First-principles data

r2SCAN predicts that K2NaAlH6 (Fm-3m) has an energy to give off H2 of 1.11 eV per molecule and a mass that the first step gives off as H2 of 2.75 %.